Formula & Space group & Case & Method & Result \\
\hline
tetragonal Cs$_{2}$Li$_{2}$TiS$_{4}$ & P4$_{2}$/mcm, no. 132 & - & r2SCAN+rVV10 & Li quadrupolar coupling magnitude 0.066 MHz; highest pure quadrupole resonance frequency of lithium 0.035 MHz; main component V$_{zz}$ of the EFG tensor at Ti 0.56 ×10²¹ V/m²; Ti-site field-gradient asymmetry parameter 0.00; Ti quadrupolar coupling magnitude 3.37 MHz; highest pure quadrupole resonance frequency of titanium 0.722 MHz \\
tetragonal V$_{8}$WGe & I4$_{1}$/a, no. 88 & (001) facet & r2SCAN & specific surface energy 2.74 J m⁻² \\
Ca2MgWO6 & I4/m & - & HSE06 & calculated bandgap energy 4.71 eV \\
orthorhombic ZnTiN$_{2}$ & Pna2$_{1}$, no. 33 & $\mathrm{In_{Ti}}$, substitution level 1/8 & LDA & calculated maximum bandgap in the neighbourhood of the Fermi energy 2.427 eV; calculated occupied-unoccupied gap 0.000 eV \\